DFT results

1. Pt2Cu (C2/m), (13-1) surface: r²SCAN+rVV10 surface energy γ 2.07 J m⁻²